Within r2SCAN meta-GGA, Al2SiSe(101) surface (space group I-42d, no. 122) (remark: may be polar) is found to have a surface energy σ of 0.91 J/m².

La2Pd6GaB (space group Pmmn, no. 59) was studied in r2SCAN meta-GGA, where its average QTAIM charge of La equals 1.62 e, its average QTAIM charge of Pd equals -0.59 e, its average QTAIM charge of Ga equals 0.19 e and its average QTAIM charge of B equals 0.13 e.

CsMoF4 (space group P21/c, no. 14) was studied in r2SCAN+U, where its electron mass parallel to the b-axis equals 0.72 m₀ and its electron m* (∥ c) equals 0.75 m₀.

Na4Ce3YS8 (space group R-3m, no. 166) was studied in r2SCAN meta-GGA, where its saturation magnetization equals 0.090 T.

Within r2SCAN meta-GGA, ZrCuAu (space group I4mm, no. 107) is found to have a Re ε_r at 633 nm wavelength of 3.9 and an imaginary part of the dielectric constant at a wavelength of 633 nm of 25.

Within r2SCAN meta-GGA, Y2GaSn (space group Amm2) is found to have an elastic stiffness constant C44 of 41.9 GPa, an elastic stiffness constant C55 of 36.2 GPa and an elastic stiffness constant C66 of 75.2 GPa.

Fe5Ni7 (space group C2/m, no. 12) was studied in r2SCAN meta-GGA, where its heat of formation equals -0.07 eV/atom.

Y2BeO4 (space group Pnma, no. 62) was studied in r2SCAN meta-GGA, where its rms displacement of Y along the a axis at 298 K equals 0.063 Å, its rms vibrational amplitude of Y in the b direction at 298 K equals 0.061 Å, its root mean square atomic displacement (Y, ∥ c, 298 K) equals 0.082 Å, its rms displacement of Be along the a axis at 298 K equals 0.073 Å, its rms vibrational amplitude of Be in the b direction at 298 K equals 0.083 Å and its root mean square atomic displacement (Be, ∥ c, 298 K) equals 0.075 Å.

The point defect N_Se in ordered W0.5Mo0.5SeS (space group P-6m2, no. 187) was studied in r2SCAN+rVV10 with HSE06 band edges, where its E(0/1-) - E_VBM equals 0.43 eV and its E_CBM - E(0/1-) equals 0.82 eV.

Within r2SCAN meta-GGA, a-Al0.36Zr0.33Hf0.31O1.82 (remark: a learned potential made the glass) is found to have a low-frequency dielectric constant of 16.488.

Within r2SCAN meta-GGA, a random alloy of SrZr0.875Sn0.125O3 (space group I4/mcm) (remark: The cell didn't keep the structure that is given, since the atoms of one kind of site moved 0.36 Å together, so its values are those of a distorted form) is found to have an average Zr–O bond length of 2.10 Å and an average Sn–O bond length of 2.07 Å.

MnP-type nickel monosilicide(012) surface (space group Pnma, no. 62) (no spin) was studied in r2SCAN meta-GGA, where its vacuum work function equals 4.67 eV. When NiSi (Pnma) is measured, the work function is 4.82 eV.

Tl2CdSnTe4 (space group I-42m, no. 121) was studied in HSE06 hybrid DFT, where its electronic dielectric constant equals 11.1, its RI equals 3.34, its refractive index anisotropy (Δn) equals 0.148, its below-gap reflectance equals 0.291 and its electronic polarizability volume equals 48.1 Å³ per formula unit.

Ir2SbAsSe2 (space group P21) was studied in r2SCAN meta-GGA, where its shortest Sb–X distance (X in the first shell) equals 2.572 Å and its longest Sb bond length in the first coordination shell equals 2.583 Å.

Within r2SCAN+U, Mn2O(PO4) (space group C2/c) is found to have an average QTAIM charge of Mn of 1.74 e, an average QTAIM charge of P of 3.89 e and an average QTAIM charge of O of -1.47 e.

Within r2SCAN meta-GGA, Al4TiO8(20-1) surface (space group C2/m, no. 12) (top layer O, then Al, from the bulk band edges) is found to have an E_vac − E_CBM of 6.31 eV.